DFT results

HSE run on (100)-oriented tetragonal Zn₂LaMg₂ surface (No. 139), 8.6 Å thick film finished: calculated VBM–CBM gap = 0.0 eV
HSE run on LiPrSn (P63mc) (remark: 4f levels left out) finished: calculated VBM–CBM gap = 0.0 eV
HSE run on LiAlGeS4 (I-4) finished: calculated VBM–CBM gap = 3.8 eV
GAM run on V2Al (Cmcm), +3% biaxial strain in the (010) plane finished: calculated VBM–CBM gap = 0.0 eV